Simulation summary

- As substituting for Si at the Al(001)/Si(001) interface, incorporated dose: 1.69x10^14 at/cm2: r2SCAN meta-GGA (remark: the contact is strongly strained; the reference site may not be converged; a lone dopant may differ; an idealized interface; this method failed its lab check) E_seg (from bulk Si) -1.39 eV